Computed values

When holes in Cu2 S1 Se1 Te1 Zr1 (C2/m) is calculated with r2SCAN+SOC (remark: The undoped crystal's own electrons and holes change the coefficient by 10 μV/K or more up to 10¹⁹ per cm³ at 600 K and up to 10¹⁹ at 900 K, and the second set's often at heavier doping and lower temperature too. Those values hang on the gap, and on giving electrons and holes the same relaxation time. r2SCAN usually makes a gap too narrow. HSE06 gives these bands a gap of 0.70 eV), the highest power factor over relaxation time (300 K) is 6.1 ×10¹⁰ W/(m K² s), the highest power factor over relaxation time (600 K) is 12 ×10¹⁰ W/(m K² s) and the highest power factor over relaxation time (900 K) is 16 ×10¹⁰ W/(m K² s).
We ran hybrid DFT (HSE06) on Gd1 O4 Y1 (Cm) and found that its calculated band gap is 5.57 eV.
We ran DFT (r2SCAN) on Cu1 Ga1 O4 Rh1 (P4₁22) and found that its net moment is 0.14 μB/atom.
We ran r2SCAN shifted to the HSE06 gap on Rb3Pd2F7 (I4/mmm) and found that its refractive index at long wavelengths is 1.75, its electronic permittivity is 3.06, its refractive index at 589 nm is 1.83, its birefringence at long wavelengths is 0.109, its birefringence at 589 nm is 0.151 and its Abbe number is 11.
When Fm-3m TaN(100) on P42/mnm MgTa2O6(100) is calculated with r2SCAN+rVV10, the shortest distance across is 1.99 Å and the interface dipole is -1.78 eV.
We ran DFT (PBEsol) on Na2InGaS4 (I-42m) (remark: without LO-TO splitting) and found that its top optical phonon is 354 cm-1.
When C₉H₁₆N₂O₆ (Cc) is calculated with r2SCAN+rVV10, the calculated least direct gap is 5.25 eV.
We ran DFT (r2SCAN) on the (01-12) surface of Cu2NiMn3O8 (R-3m) (ending in half a plane of Cu over 2 O, from the bulk band edges) and found that its surface ionization energy is 4.90 eV.